With r²SCAN, we obtain for Zr<sub>4</sub>Ti<sub>2</sub>Ga<sub>3</sub>N<sub>3</sub> [C2/c, No. 15] a states at the Fermi level of 0.38 per eV per atom.